According to r2SCAN+rVV10, FeZrTe2 (space group Pmna, #53) has a density of states at the Fermi energy of 0.48 per eV per atom. According to DFT (r2SCAN), Li2AgNpS4 (space group P2/m) has a density of states at the Fermi energy of 0.23 per eV per atom. According to DFT (r2SCAN), Fe6GaAl (space group P4/mmm) has a density of states at the Fermi energy of 0.40 per eV per atom. At the DFT (r2SCAN) level, MgZr3As4 (space group Cmmm, #65) shows a density of states at the Fermi energy of 0.40 per eV per atom. According to DFT (r2SCAN), Ca2IrZn3 (space group R-3m, #166) has a density of states at the Fermi energy of 0.58 per eV per atom. At the DFT (r2SCAN) level, Mg2Ir3PtGe4 (space group P-4m2, #115) shows a density of states at the Fermi energy of 0.38 per eV per atom. At the DFT (r2SCAN) level, Ti4NiZn5 (space group P4/mmm, #123) shows a density of states at the Fermi energy of 0.54 per eV per atom. At the DFT (r2SCAN) level, ScHf2Ir3 (space group P4/mmm) shows a density of states at the Fermi energy of 0.53 per eV per atom. At the DFT (r2SCAN) level, CaAgAuSn (space group F-43m, #216) shows a density of states at the Fermi energy of 0.26 per eV per atom. According to DFT (r2SCAN), CaHfRuO6 (space group P-31c) has a density of states at the Fermi energy of 0.47 per eV per atom. At the DFT (r2SCAN) level, YMg2Co (space group P-1, #2) shows a density of states at the Fermi energy of 0.64 per eV per atom. At the DFT (r2SCAN) level, Sc3Cu2Ag (space group P4/mmm, #123) shows a density of states at the Fermi energy of 0.66 per eV per atom. At the DFT (r2SCAN) level, SrMgSn2 (space group P4/mmm, #123) shows a density of states at the Fermi energy of 0.38 per eV per atom. According to DFT (r2SCAN), HfZrAl2 (space group P4/mmm, #123) has a density of states at the Fermi energy of 0.65 per eV per atom. According to DFT (r2SCAN), LaIrGa2 (space group P21/m, #11) has a density of states at the Fermi energy of 0.59 per eV per atom. At the DFT (r2SCAN) level, ZrNiZn2 (space group F-43m, #216) shows a density of states at the Fermi energy of 0.37 per eV per atom.